Calculated properties

| formula | case | method | remark | (1+/0) charge transition level above the VBM [eV] | acceptor ionization energy (0/1-) [eV] | (1+/1-) charge transition level above the VBM [eV] |
|---|---|---|---|---|---|---|
| glassy Si40N40O20 (at.%) | interstitial chlorine atom, averaged over sites | r2SCAN | the same calculation in HSE06 failed its lab check in oxides; a learned potential made the glass | 0.31 | 0.43 | 0.37 |